Ta2Ru6B (space group Fm-3m) | r²SCAN | Ta 5d partial density of states at the Fermi level per eV per Ta atom 0.21 | Ru 4d partial density of states at the Fermi level per eV per Ru atom 0.78 | B 2p partial density of states at the Fermi level per eV per B atom 0.10
Sc₃MgCo₈ (space group R3m) | r2SCAN+DMFT at 600 K with a fixed double counting | proportion of states on the magnetic ions at the poorer edge of the DMFT band gap, defined as 0 if the gap is absent or set by a broad band 0.00 %
LaBiCu₂O₂S₂ (space group P4mm), F dopant on a S site (F(S)), 1b site (0.5, 0.5, 0.83), under growth conditions most favorable to the defect | r2SCAN with HSE06 band edges | formation energy in the +1 charge state with the Fermi level at the valence band maximum 0.59 eV | formation energy in the 0 charge state with the Fermi level at the valence band maximum 2.01 eV | formation energy in the -1 charge state with the Fermi level at the valence band maximum 3.80 eV
Nb₂AlC MAX phase, at 300 kelvin | r²SCAN (remark: metallic, and in good metals electrons carry most of the heat; the lattice part leaves out scattering by electrons, so may be too high) | electronic contribution to the thermal conductivity at room temperature (Wiedemann–Franz law) 45 W m⁻¹ K⁻¹ | lattice heat conductivity 42 W m⁻¹ K⁻¹ | lattice thermal conductivity without isotope scattering 42 W m⁻¹ K⁻¹ | lattice thermal conductivity including grain-boundary scattering (100 nm grains) 24 W m⁻¹ K⁻¹ | phonon thermal diffusivity 18 mm²/s | isochoric heat capacity Cv 2.30 MJ/(m³ K) | anharmonic phonon line width in % of frequency (heat-capacity-weighted average) 0.26 [experiment: thermal conductivity 20 W/(m K) (211 MAX phase, 298 K)]
PdPtSe4 (space group C2/m) | r2SCAN+rVV10 | volume-specific absorption cross-section σ_abs/V of a small sphere in H₂O (400–700 nm) 13 μm²/μm³ | volume-specific absorption cross-section σ_abs/V of a small sphere in H₂O (700–1350 nm) 4.3 μm²/μm³
AuCr₄S₈ (space group F4̄3m) | r²SCAN | principal component of the electric field gradient at the gold site 0.00 ×10²¹ V/m² | principal component of the electric field gradient at the chromium site 0.29 ×10²¹ V/m² | chromium electric field gradient (EFG) asymmetry parameter 0.00 | Cr quadrupolar coupling constant CQ (absolute value) 1.05 MHz | max. NQR freq. (Cr) 0.527 MHz
ScAgSn₂ (space group P4/mmm), compare: mixture | LDA against the same mixture relaxed again | energy above the competing phase assemblage in the local-density approximation 1 meV/atom
TaNb2Mo3 (space group Pmma) | GGA-PBEsol | compression modulus 235 GPa
CaMgPH (space group R-3m), +2% biaxial strain in the (11-20) plane, other dimensions held | HSE | wavenumber of the lowest-lying optical phonon at the Brillouin zone centre (negative if imaginary) 112.5 1/cm
MgCd2Se2S (space group Cmc21), electrons | r2SCAN + SOC | thermoelectric power at room temperature and a carrier density of 1e+18 cm⁻³ -274 μV K⁻¹ | thermoelectric power at room temperature and a carrier density of 1e+19 cm⁻³ -107 μV K⁻¹ | thermoelectric power at room temperature and a carrier density of 1e+20 cm⁻³ -28 μV K⁻¹
Y₂Co₄Si₃P (space group P4mm) | r²SCAN | magnetic moment 0.13 μ_B/atom
CuPt-ordered Ga2AsP (space group R3m), electrons | HSE06 + SOC | thermoelectric power at 900 K and a carrier density of 1e+18 cm⁻³ -667 μV K⁻¹ | thermoelectric power at 900 K and a carrier density of 1e+19 cm⁻³ -471 μV K⁻¹ | thermoelectric power at 900 K and a carrier density of 1e+20 cm⁻³ -287 μV K⁻¹ | thermoelectric power at 900 K and a carrier density of 1e+21 cm⁻³ -133 μV K⁻¹